DFT results

Q: What does r²SCAN give for ordered Mg$_{0.25}$Zn$_{0.75}$S [P$\bar{4}$3m, cubic]?
A: The theoretical density is 3.56 g/cm^3, the E$_{hull}$ (compound itself excluded from the hull) is 19 meV atom⁻¹ and the cohesive energy of the solid is 3.38 eV atom⁻¹.